A vanadium interstitial in barium vanadium oxide (BaV8O21) (space group P-1) was studied in r²SCAN with HSE06 band edges (remark: further charges may be stable), where its (4+/5+) transition level above the valence band equals 1.88 eV and its (4+/5+) transition level below the conduction band equals 0.53 eV.